DFT results

* HgIn2S4 (Fd-3m): HSE06 ΔH_f -0.59 eV atom⁻¹
* triclinic Mn2VS4 (P-1, no. 2): r2SCAN calculated smallest direct band-gap energy E_g,dir 0.35 eV
* hexagonal Y3MnAlS7 (P63, no. 173): r2SCAN minimum Al–S interatomic distance 2.23 Å, minimum Mn–S interatomic distance 2.50 Å, minimum Y–S interatomic distance 2.75 Å
* MAX-phase Ta2GaC, P-for-C substitution (P_C), 1/8 substitution: r2SCAN average DOS within approximately ±0.4 eV of the Fermi level 0.388 states/eV per atom
* HfZrO4 (Cmmm), Zr vacancy, in the growth that favours it most: r²SCAN with HSE06 band edges formation energy (E_F = E_g/2) 2.47 eV
* C14 HfCr2: r2SCAN hafnium 5d occupation number per atom 3.0, centroid of the occupied Hf 5d PDOS (E_F = 0) -1.75 eV, chromium 3d occupation number per atom 5.1, centroid of the occupied Cr 3d PDOS (E_F = 0) -1.67 eV
* orthorhombic CsAlO(TeO3) (Pnma, no. 62), (001) surface plane: r2SCAN VBM depth below vacuum 4.63 eV
* tetragonal La2CuN2F2 (I4/mmm, no. 139): r2SCAN 400–700 nm absorption cross section per volume of a sphere in water in the small-particle limit 12 μm²/μm³, 700–1350 nm absorption cross section per volume of a sphere in water in the small-particle limit 20 μm²/μm³
* monoclinic InTeCl (P21/c, no. 14): r²SCAN+SOC hole-band spin splitting 0.00 meV, VB spin-splitting coefficient α 0.00 eV Å, magnitude of the conduction-band spin splitting 0.00 meV, linear spin-splitting coefficient of the conduction band 0.00 eV Å
* orthorhombic MnZrSnSe3 (Cmcm, no. 63): r²SCAN+rVV10 maximum spin moment within an atomic sphere 3.63 Bohr magnetons
* triclinic C12H6N2S3 (P-1, no. 2): r²SCAN+rVV10 carbon 2p occupation number per atom 2.7, C 2p-band center vs. VBM (occupied states) -5.33 eV, hydrogen 1s occupation number per atom 0.7, H 1s-band center vs. VBM (occupied states) -6.37 eV, nitrogen 2p occupation number per atom 3.5, N 2p-band center vs. VBM (occupied states) -4.35 eV
* non-crystalline Se0.93Ga0.07: r²SCAN+rVV10 (remark: a learned potential made the glass) harmonic vibrational heat capacity per unit mass at 100 K 0.230 J/(g K), harmonic vibrational heat capacity per unit mass at 150 K 0.269 J/(g K), harmonic vibrational heat capacity per unit mass at 200 K 0.288 J/(g K), harmonic vibrational heat capacity per unit mass at 250 K 0.298 J/(g K), harmonic vibrational heat capacity per unit mass at room temperature 0.304 J/(g K), harmonic vibrational heat capacity per unit mass at 400 K 0.310 J/(g K)
* non-crystalline Te0.69As0.31: r²SCAN+rVV10 (remark: a learned potential made the glass) mass per unit volume 5.53 g/cm^3
* trigonal Sr2MgH6 (P-3m1, no. 164), under uniaxial strain of +2% in the [11-20] direction: r2SCAN calculated direct band gap 3.593 eV
* cubic ZrNi4In (F-43m, no. 216): r2SCAN MFA critical temperature T_c 7.5 K, Θ_CW 7.5 K, spin-wave bandwidth 96 meV
* CsNaAc2O4 (Cmcm): r2SCAN E above hull 37 meV/atom, cohesive energy (E_coh) 5.25 eV atom⁻¹, theoretical density 6.81 g/cm^3, energy of formation including the spin-orbit interaction -2.727 eV atom⁻¹
* orthorhombic ordered SrMg0.25Zn0.75 (Pmm2, no. 25): r2SCAN V_zz at the Mg nucleus 0.98 ×10²¹ V/m², η_Q(Mg) 0.72, modulus of the magnesium nuclear quadrupole coupling e²Qq/h 4.73 MHz, frequency of the uppermost Mg NQR line 1.31 MHz
* rhombohedral Mg3Pd4As (R-3m, no. 166): r2SCAN interband ε_2 at 3 eV 11, interband ε_2 at 5 eV 6.7
* orthorhombic Na2SiAsP (Ima2, no. 46): HSE12s calculated E_gap 1.38 eV
* Y3Al4Sn2 (C2/m): r2SCAN V_zz at the Sn nucleus -4.90 ×10²¹ V/m², η_Q(Sn) 0.18
* monoclinic La2NiMnO6(010) surface (P21/c, no. 14), terminated by 2 O, with La2NiMnO2 beneath, from the bulk band edges: r²SCAN+U VBM depth below vacuum 5.97 eV
* trigonal Li2ZrN2 (P-3m1, no. 164), element: N: r²SCAN, harmonic lowest zone-centre optical mode frequency calculated with r2SCAN (negative if imaginary) 200 cm^-1, frequency of the top phonon branch at Γ at the r2SCAN level, ignoring LO-TO splitting 639 cm^-1, softest cell-doubling zone-boundary phonon in r2SCAN (imaginary frequencies given as negative) 89 cm^-1, r2SCAN most negative phonon frequency (0 if no imaginary modes) 0 cm^-1, r²SCAN maximum phonon frequency ω_max 702 cm^-1, ⟨ω_ph⟩ (r2SCAN) 416 cm^-1
* 6R-TaS2, I-for-S substitution (I_S) (site 1 of 4), 25% I doping: HISS average DOS within approximately ±0.4 eV of the Fermi level 0.413 states/eV per atom
* tetragonal ordered OsGe0.25Si0.75 (P4/mmm, no. 123), start: r²SCAN: G₀W₀@r²SCAN G0W0 quasiparticle lifetime of electrons 2 eV above the Fermi level 14.0 fs, electron λ_inel (2 eV, G₀W₀) 6.2 nm, quasihole lifetime at 2 eV from one-shot GW 22.5 fs, G0W0 hole inelastic mean free path at 2 eV 11.3 nm, electron λ_inel (5 eV, G₀W₀) 3.4 nm